formula; space group; system; functional; remark; result
YbMgPd; Pnma; -; r²SCAN; -; "energy above hull 0.0 meV/atom; cohesive energy 3.29 eV/atom; states at Fermi level 0.72 per eV per atom; unenhanced Sommerfeld coefficient 5.07 mJ/(mol K²); density 7.82 g/cm³; formation energy with spin-orbit coupling -0.684 eV/atom"
Ba3PI2; #12; -; r²SCAN+rVV10; -; "energy above hull 0.0 meV/atom; cohesive energy 3.88 eV/atom; states at Fermi level 0.41 per eV per atom; unenhanced Sommerfeld coefficient 5.88 mJ/(mol K²); density 4.82 g/cm³; formation energy with spin-orbit coupling -1.679 eV/atom"
HfNb2Mo; #123; -; PBEsol+DMFT; -; electronic heat capacity coefficient γ 13.312 mJ/(mol K²)
Zr2ZnSi2; #12; -; r²SCAN; -; "energy above hull 47 meV/atom; cohesive energy 5.18 eV/atom; states at Fermi level 0.25 per eV per atom; unenhanced Sommerfeld coefficient 2.90 mJ/(mol K²); density 5.98 g/cm³"
Pd3S; Cmcm; -; r²SCAN; -; "isochoric heat capacity (50 K) 34.0 J/(mol K); isochoric heat capacity (100 K) 64.0 J/(mol K); isochoric heat capacity (200 K) 86.4 J/(mol K); isochoric heat capacity (298 K) 93.2 J/(mol K); isochoric heat capacity (600 K) 98.0 J/(mol K); isochoric heat capacity (1000 K) 99.2 J/(mol K)"
Ta4V3; #191; -; PBEsol+DMFT; -; electronic heat capacity coefficient γ 21.259 mJ/(mol K²)
BaIn2As2; #10; -; r²SCAN+rVV10; -; "isochoric heat capacity (50 K) 56.0 J/(mol K); isochoric heat capacity (100 K) 95.5 J/(mol K); isochoric heat capacity (200 K) 116.0 J/(mol K); isochoric heat capacity (298 K) 120.5 J/(mol K); isochoric heat capacity (600 K) 123.5 J/(mol K); isochoric heat capacity (1000 K) 124.5 J/(mol K)"
Sc8C5; #12; -; r²SCAN; -; "energy above hull 60 meV/atom; cohesive energy 5.96 eV/atom; states at Fermi level 0.35 per eV per atom; unenhanced Sommerfeld coefficient 10.8 mJ/(mol K²); density 3.29 g/cm³"
PtCo8; #139; -; PBEsol+DMFT; -; electronic heat capacity coefficient γ 113.49 mJ/(mol K²)
Ca8Ag2Al; C2/m; -; r²SCAN; -; "energy above hull 72 meV/atom; cohesive energy 2.48 eV/atom; states at Fermi level 0.60 per eV per atom; unenhanced Sommerfeld coefficient 15.6 mJ/(mol K²); density 2.57 g/cm³"
Hf3CoGe3; #12; -; r²SCAN; -; "energy above hull 4 meV/atom; cohesive energy 5.73 eV/atom; states at Fermi level 0.39 per eV per atom; unenhanced Sommerfeld coefficient 6.51 mJ/(mol K²); density 11.43 g/cm³; formation energy with spin-orbit coupling -0.663 eV/atom"
Sc2Ag2Zn15; R-3m; -; r²SCAN; -; "energy above hull 4 meV/atom; cohesive energy 2.09 eV/atom; states at Fermi level 0.36 per eV per atom; unenhanced Sommerfeld coefficient 16.0 mJ/(mol K²); density 7.37 g/cm³"
FeTi2Si2; Immm; +3% shear strain between [001] and [010]; PBEsol+DMFT; -; electronic heat capacity coefficient γ 10.740 mJ/(mol K²)
HfTeH2; #160; -; PBEsol; -; entropy at 298.15 K 78.44 J/(mol K)
monazite-type LaCrO4; -; -; r²SCAN+U; -; "isochoric heat capacity (50 K) 23.4 J/(mol K); isochoric heat capacity (100 K) 57.0 J/(mol K); isochoric heat capacity (200 K) 94.2 J/(mol K); isochoric heat capacity (298 K) 114.0 J/(mol K); isochoric heat capacity (600 K) 137.4 J/(mol K); isochoric heat capacity (1000 K) 144.6 J/(mol K)"
K3CuAu2Cl9; #164; -; r²SCAN+rVV10; -; "energy above hull 45 meV/atom; cohesive energy 3.01 eV/atom; states at Fermi level 0.17 per eV per atom; unenhanced Sommerfeld coefficient 6.1 mJ/(mol K²); density 4.09 g/cm³; formation energy with spin-orbit coupling -1.255 eV/atom"
melt-quenched amorphous Co–Fe–Y (59 at.% Co, 28 at.% Fe and 13 at.% Y); -; -; r²SCAN; a learned potential made the glass; "vibrational entropy at 300 K 3.80 k_B per atom; zero-point energy 33.7 meV/atom"
CaLaIrGe2; #12; -; r²SCAN; -; "energy above hull 56 meV/atom; cohesive energy 5.00 eV/atom; states at Fermi level 0.48 per eV per atom; unenhanced Sommerfeld coefficient 5.70 mJ/(mol K²); density 7.53 g/cm³; formation energy with spin-orbit coupling -0.821 eV/atom"
Y2Ag2Zn; P4/mbm; -; r²SCAN; -; "energy above hull 120 meV/atom; cohesive energy 3.33 eV/atom; states at Fermi level 0.93 per eV per atom; unenhanced Sommerfeld coefficient 11.00 mJ/(mol K²); density 6.66 g/cm³"
BaLaMnSe4; #63; -; r²SCAN+rVV10; -; "energy above hull 112 meV/atom; cohesive energy 4.69 eV/atom; states at Fermi level 0.15 per eV per atom; unenhanced Sommerfeld coefficient 2.52 mJ/(mol K²); density 5.74 g/cm³"
VPd3; #221; +2.4% (111) biaxial strain; PBEsol+DMFT; not the ground state; electronic heat capacity coefficient γ 77.88 mJ/(mol K²)
Ge2N2O; #36; -; r²SCAN; -; "lowest optical phonon at the zone centre (negative if imaginary) 141.8 cm⁻¹; mean linear thermal expansion coefficient at 300 K 3.748 10⁻⁶/K; mean Grüneisen parameter at 300 K 0.469; heat capacity at constant pressure at 300 K 83.80 J/(mol K); entropy at 298.15 K 80.90 J/(mol K)"
MgPtPd4(010) slab; #65; 11.6 Å slab; PBEsol+DMFT; -; electronic heat capacity coefficient γ 14.748 mJ/(mol K²)
CaRh2Al2(100) slab; #127; 3.7 Å slab; PBEsol+DMFT; -; electronic heat capacity coefficient γ 7.975 mJ/(mol K²)
L21 Co2CrAl; -; -; r²SCAN+DMFT at 600 K with a fixed double counting; -; "magnetic ions' share of the states at the poorer edge of the gap by DMFT, taken as 0 if there is no gap or a wide band sets it 0.00 %; electronic heat capacity coefficient by DMFT 87.6 mJ/(mol K²)"
TiTaRuAl5; #123; -; PBEsol+DMFT; -; electronic heat capacity coefficient γ 14.368 mJ/(mol K²)
BaPtF; #166; -; r²SCAN; -; "isochoric heat capacity (50 K) 30.0 J/(mol K); isochoric heat capacity (100 K) 54.0 J/(mol K); isochoric heat capacity (200 K) 68.4 J/(mol K); isochoric heat capacity (298 K) 71.7 J/(mol K); isochoric heat capacity (600 K) 74.1 J/(mol K); isochoric heat capacity (1000 K) 74.4 J/(mol K)"
Hf2S3; #12; -; r²SCAN; -; "energy above hull 5 meV/atom; cohesive energy 6.08 eV/atom; states at Fermi level 0.40 per eV per atom; unenhanced Sommerfeld coefficient 4.70 mJ/(mol K²); density 7.61 g/cm³; formation energy with spin-orbit coupling -1.755 eV/atom"
Mg2VN3; Cmc21; -; r²SCAN; -; "vibrational entropy (50 K) 3.0 J/(mol K); vibrational entropy (100 K) 15.0 J/(mol K); vibrational entropy (200 K) 51.0 J/(mol K); vibrational entropy (298 K) 87.0 J/(mol K); vibrational entropy (600 K) 172.2 J/(mol K); vibrational entropy (1000 K) 243.6 J/(mol K)"
Cu3Sn with Fe on 6 of 30 Cu sites and Al on 2 of 10 Sn sites; -; -; r²SCAN; -; "volume change on forming from the elements -8.31 %; heat of formation -0.0148 eV/atom; energy above competing phases 0.047 eV/atom"
LaYAg2; P4/mmm; -; r²SCAN; -; "energy above hull 6 meV/atom; cohesive energy 3.74 eV/atom; states at Fermi level 0.69 per eV per atom; unenhanced Sommerfeld coefficient 6.52 mJ/(mol K²); density 7.18 g/cm³"
V2Pt9Ga; #123; -; r²SCAN; -; "energy above hull 2 meV/atom; cohesive energy 5.79 eV/atom; states at Fermi level 0.60 per eV per atom; unenhanced Sommerfeld coefficient 16.9 mJ/(mol K²); density 17.97 g/cm³; formation energy with spin-orbit coupling -0.496 eV/atom"